Simulation summary

In2SbSe5 [P2/c, no. 13] by r2SCAN+rVV10 => unit cell volume 1772 Å³, number of formula units Z 8
Ni3Sn [Fm-3m, no. 225] by PET-OMat-S (machine-learned potential) => unit cell volume 207.7 Å³, number of formula units Z 4
Co4HfZrSiGe3 [Amm2, no. 38] by MACE-MPA-0 (machine-learned potential) => unit cell volume 286.7 Å³, number of formula units Z 2
Ga2S2Se [Cc, no. 9] by PET-MAD-S 1.6 (machine-learned potential) => unit cell volume (Z = 4) 458.4 Å³
Sr2ZrAlO6 [Fm-3m, no. 225] by TM => cell volume V (40 atoms) 500.0 Å³
W4Nb3Mo [Cm] by PBEsol => unit-cell volume 259.3 Å³, number of formula units Z 2
Ba3FeBi2O9 [P-3m1, no. 164] by HSE06 => unit cell volume 221.7 Å³, number of atoms in the cell 15, volume per atom 14.78 Å³
K2PdS2 [Cmc21, no. 36] by r2SCAN => unit cell volume 498.1 Å³, number of formula units Z 4
CaLaMg2 [Fm-3m, no. 225] by PBEsol => volume of the conventional unit cell 481.4 Å³, number of formula units Z 4, volume per atom 30.09 Å³
Sr2Nb2O7 (strontium pyroniobate) [C2/m, no. 12] by r2SCAN => cell volume V 392.5 Å³, number of formula units Z 2
Bi2MnSnS6 [P21/c] by r2SCAN+rVV10 => conventional cell volume 442.6 Å³, number of formula units Z 2
Na2SrS2 [P-3m1, no. 164] by WC => volume of the conventional unit cell (5 atoms) 122.7 Å³
Sr2MgPd4Sb3 [P-4m2, no. 115] by r2SCAN => volume of the conventional unit cell 228.1 Å³, number of formula units Z 1
Hf2NbAs [P4/mmm, no. 123] by PET-OMat-S (machine-learned potential) => unit-cell volume 76.56 Å³, number of formula units Z 1, volume per atom 19.14 Å³
Ca4Bi2O [Pnma, no. 62] by r2SCAN => cell volume V 791.8 Å³, number of atoms in the cell 28
BaIr2Ge2 [I4/mmm, no. 139] by PBEsol => cell volume V 204.2 Å³, number of atoms in the cell 10
LiYO2 [P4/nmm, no. 129] by r2SCAN+D3(BJ) => unit cell volume (8 atoms) 97.55 Å³, volume per atom 12.19 Å³
SnCSi6 [Pmm2] by LDA => unit cell volume (8 atoms) 142.5 Å³
TiMo2Cu [P4mm, no. 99] by PET-MAD-S 1.6 (machine-learned potential) => unit-cell volume 59.36 Å³, number of formula units Z 1
monoclinic TaNi3 by rVV10 => unit cell volume 201.6 Å³, number of formula units Z 4
Fe2GeO4 [Fd-3m] by PBE0 => unit cell volume 597.0 Å³, number of atoms in the cell 56
Cs2NaInH6 [Fm-3m, no. 225] by MS-PBEl => conventional cell volume 732.5 Å³, number of atoms in the cell 40
CoNiSn2 [Pnnm] by BLYP => volume of the conventional unit cell 147.8 Å³, number of atoms in the cell 8
Ag2S (silver sulfide) [Pn-3m, no. 224] by PBEsol => unit cell volume (6 atoms) 151.7 Å³